Formula; Space group; Case; Theory; Remark; Result; experimental value
Ce3NS3; Pnma; -; r²SCAN; -; magnetic moment 0.43 μ_B/atom; -
triclinic Ba2MoN3; P-1; -; r²SCAN; -; "closest Mo–N contact distance 1.82 Å; closest Ba–N contact distance 2.75 Å"; -
hexagonal Ta6CoGa2; P-62m; -; r²SCAN; -; "R at λ = 450 nm 52 %; R at λ = 550 nm 54 %; R at λ = 633 nm 55 %; R at λ = 650 nm 56 %"; -
MgCdS2; R3m; +1.5% biaxial strain in the (0001) plane, other dimensions held; GGA-PBEsol; -; "strain energy 4.284 meV per atom; average of the two in-plane principal stresses (tension taken as positive) 1.946 GPa"; -
monoclinic Cu2GeO3; Cc; -; r²SCAN; -; ε(0) 10.6; -
orthorhombic K3Ta2TcO8F; Cmmm; -; r²SCAN; -; bulk modulus 171 GPa; -
2H delafossite copper aluminum oxide; -; temperature: 300, grain: 1000; r²SCAN; -; "LTC in the direction of easiest heat flow at 300 K from the phonon Boltzmann equation at the r2SCAN level 81.22 W/(m·K); average lattice thermal conductivity κL at 300 K without isotope scattering (Boltzmann transport equation, r2SCAN) 64.91 W/(m·K); four-phonon contribution to the total scattering rate of heat-carrying phonons at 300 K (BTE, r2SCAN) 7.3 %; phonon mean free path at 50% cumulative lattice thermal conductivity at 300 K (BTE, r2SCAN) 81.1 nm; κL along a at 300 K (BTE, r2SCAN) 55.22 W/(m·K); b-axis κl at T = 300 K obtained by solving the BTE with the r²SCAN functional 55.22 W/(m·K)"; CuAlO2 (delafossite, R-3m): thermal conductivity 3.5 W/(m K) (298 K)
monoclinic mercurous sulfate; P2/c; -; HSE; -; calculated lowest direct bandgap 4.23 eV; -
tetragonal Cs2ReI2Cl4; I4/mmm; -; r²SCAN+rVV10; -; "m*_DOS (electrons) 13 m0; 300 K effective density of conduction-band states NC 1.1e+21 cm⁻³; E(next same-spin CB) − E(lowest CB) 0.00 eV; valence-band hole effective mass 3.0 m0; density-of-states mass md* for holes 4.0 m0; effective DOS Nv (T = 300 K) 2e+20 cm⁻³"; -
I4/mmm Bi2O2Te(103) grown on Fm-3m PbSe(110); -; -; r²SCAN+rVV10 with HSE06 band edges; -; "Ev(film) - Ev(substrate) -0.214 eV; Ec(film) - Ec(substrate) -0.323 eV"; -
Ag3Ga; Imm2; -; r²SCAN; -; "Ag 4d PDOS at EF (states/eV/Ag atom) 0.048; Ga 4s PDOS at EF (states/eV/Ga atom) 0.095; Ga 4p PDOS at EF (states/eV/Ga atom) 0.45"; -
orthorhombic germanium diselenide; Fdd2; gap: HSE06, wavelength: 589, thickness: 500; r²SCAN with independent particles and HSE06's gap, where absorption reaches 1 per μm; by direct transitions alone, 0.05 eV above the indirect gap; optical absorption edge taken at α = 1 μm⁻¹ 2.55 eV; -
MoTe0.727Se1.273; R3m; random-alloy phase; r²SCAN+rVV10; -; "mixing energy 14.0 meV per atom; regular-solution coefficient of the mixing energy 0.091 eV per shared site; crystal density 7.03 g/cm3; excess volume relative to Vegard's law 1.5 %"; -
orthorhombic CuFeCoSnGe; Pmma; ↑↑↓↓ spin order; GGA-PBEsol; -; mean nearest-neighbour (NN) spacing 2.465 Å; -
hexagonal Mo2Ga2C; P63/mmc; -; BEEF-vdW; -; mean atomic volume 14.8 Å3/atom; -
monoclinic Lu2Mo2C3; C2/m; (001) biaxial strain, ε = -0.75%; GGA-PBEsol; -; "mean density of states in a window of roughly ±0.2 eV centred on EF 0.291 states/eV per atom; strain energy 1.917 meV per atom; average of the two in-plane principal stresses (tension taken as positive) -2.920 GPa"; -